CaAg2Si2 (space group I4/mmm)
functional: DFT-r2SCAN
cell volume V: 190.5 Å³
number of atoms in the cell: 10

Nb2VZn (space group P4/mmm)
functional: DFT-PBEsol
cell volume V: 61.80 Å³
number of atoms in the cell: 4
volume per atom: 15.45 Å³